First-principles data

Task: estimate the r2SCAN+rVV10 result for Pbam Bi₂Al₄O₉(100)/P4mm BaTiO₃(110).
Answer: work of separation 0.700 J/m², shortest distance across 1.85 Å and interface dipole -0.927 eV

Task: estimate the hybrid DFT (HSE06) result for a silicon atom occupying a hafnium lattice site paired with a magnesium atom occupying a hafnium lattice site (SiHf–MgHf) in ordered Hf₀.₅Zr₀.₅O₂ (Pc) (an ordered alloy) (remark: some electrons of Mg_Hf–Si_Hf(-4) may be the host's own; Mg_Hf–Si_Hf(-4) may not be converged).
Answer: net spin moment (charge -4) 0 μB